CoPt2Sn3 in P63/mmc was studied in r2SCAN (remark: the magnetic order is undecided), where its magnetic moment equals 0.00 μB per formula unit.